DFT results

Crystal	Space group	Case	Theory	Result
diopside (CaMgSi2O6)	C2/c	neutral Ca vacancy, Ca-rich	r2SCAN	formation energy without structural relaxation 11.55 eV; ΔM_net 2 Bohr magnetons
CaRu2As2	I4/mmm	neutral v_Ru center, Ru-rich	r2SCAN	formation energy without structural relaxation 1.09 eV; ΔM_net 0.0 Bohr magnetons
ZrIn2	I41/amd	neutral v_In center, site 8e at 0 0.25 0.12, In-rich	r2SCAN	formation energy without structural relaxation 1.29 eV; ΔM_net 0.0 Bohr magnetons
pyrochlore yttrium dititanate	Fd-3m	neutral v_O center, site 48f at 0.42 0.12 0.12, O-rich	r2SCAN	formation energy without structural relaxation 6.33 eV; ΔM_net 0.0 Bohr magnetons
delta-yttrium sulfide	P21/m	neutral v_Y center, site 2e at 0.01 0.25 0.1, Y-rich	r2SCAN	formation energy without structural relaxation 9.96 eV
Mn3GaC	Pm-3m	neutral Ga vacancy, Ga-rich	r2SCAN	formation energy without structural relaxation 2.24 eV; ΔM_net 0.4 Bohr magnetons
Cr3GeN	P-421m	neutral v_Cr center, site 4e at 0.21 0.71 0.43, Cr-rich	r2SCAN	formation energy without structural relaxation 0.92 eV; ΔM_net 3.3 Bohr magnetons
MgAgAs-type ScAuSn	-	neutral v_Sc center, Sc-rich	r2SCAN	formation energy without structural relaxation 3.37 eV
CdAl4As4S	R3m	neutral v_Cd center, Cd-rich	r2SCAN	formation energy without structural relaxation 3.35 eV
AgCuGa2O4	P-6m2	neutral v_O center, site 2g at 0 0 0.18, O-rich	r2SCAN	formation energy without structural relaxation 4.69 eV; ΔM_net 0.0 Bohr magnetons
alumotantite (aluminum tantalate)	-	neutral v_Al center, Al-rich	r2SCAN	formation energy without structural relaxation 14.21 eV; ΔM_net 1 Bohr magnetons
Ga2Te5 (digallium pentatelluride)	I4/m	neutral v_Ga center, Ga-rich	r2SCAN+rVV10	formation energy without structural relaxation 3.21 eV; ΔM_net 0.9 Bohr magnetons